Computed values

With r2SCAN meta-GGA, we obtain for KAu in Pm-3m an average net Bader charge per K atom of 0.78 e and an average net Bader charge per Au atom of -0.78 e. Calculations on Ag4CuF6 in P4/mnc with r2SCAN+U yield a μ0M of 0.077 T. With r2SCAN meta-GGA, we obtain for AgScS2 in I-42d an average volume per atom of 24 A^3/atom. Calculations on Nb2IrSe6 in C2/m with r2SCAN+rVV10 yield a main component Vzz of the EFG tensor at Nb of -8.82 ×10²¹ V/m², a ηQ(Nb) of 0.52, an absolute value of eQV_zz/h at the niobium nucleus of 68.2 MHz and a highest Nb NQR frequency of 11.1 MHz. Calculations on Ba2HgZnO2Se2 in P3m1 with r2SCAN meta-GGA yield an average QTAIM atomic volume of Ba of 26.7 Å3, an average QTAIM atomic volume of Hg of 25.7 Å3, an average QTAIM atomic volume of Zn of 15.0 Å3, an average QTAIM atomic volume of O of 17.6 Å3 and an average QTAIM atomic volume of Se of 33.0 Å3. With HSE06 hybrid DFT, we obtain for cubic PrAlO3 an optical permittivity ε_opt of 4.21, an optical refractive index of 2.05, a birefringence of 0.000, a below-bandgap Fresnel reflectance of 0.119 and an electronic part of the polarisability (αel) of 6.58 Å³ per formula unit. With r2SCAN+rVV10, we obtain for MgCdZn2Se4 in I-42m (remark: without LO-TO splitting) a highest optical phonon frequency at Γ of 311 cm^-1. Calculations on Fe3Ni2 in Immm with r2SCAN with spin–orbit coupling yield a Ni orbital moment for magnetization along the a axis of 0.045 μB and a Ni orbital moment for magnetization along the b axis of 0.052 μB. Calculations on Hf3S3Se2Te in R3 with optB88-vdW yield a lowest optical-branch frequency at the BZ center (negative for an imaginary mode) of 60.31 cm^-1. With r2SCAN with spin–orbit coupling, we obtain for AlICl6 in P21 a spin splitting ΔEVB of 4 meV, a VB spin-splitting coefficient α of 0.06 eV Å and a conduction-electron spin splitting of 35 meV. Calculations on Sc3Rh3GeAs2 in P-62m with r2SCAN meta-GGA yield a shear modulus of 65.3 GPa, a Young's modulus of 172 GPa, a Poisson ratio of 0.32, a ρ_calc of 7.53 g/cc, an inverse volume compressibility of 158 GPa and an AU of 0.24. With r2SCAN+rVV10, we obtain for In2SiSe in I-42d an enthalpy of formation of -0.2 eV per atom. With r2SCAN+rVV10, we obtain for C15H13Cl3EuN3O in P-1 a hole mass mh at 25 degrees from [10−1] of 1.6 m0, a hole mass mh at 15 degrees from [1−11] of 4.0 m0 and a hole mass mh at 14 degrees from [111] of 15 m0. Calculations on Li2PdO2 in Immm with r2SCAN meta-GGA yield an enthalpy of formation of -1.5 eV per atom. With r2SCAN meta-GGA, we obtain for Ag2Au3F6 in R-3c a main component Vzz of the EFG tensor at Ag of -6.86 ×10²¹ V/m², a ηQ(Ag) of 0.00, a main component Vzz of the EFG tensor at F of 19.4 ×10²¹ V/m² and a ηQ(F) of 0.16. Calculations on Sc12Co6Ge in Im-3 with r2SCAN meta-GGA yield a magnetic ordering (Curie) temperature of 153 K, a molecular-field ordering temperature of 223 K and a TCW of 223 K.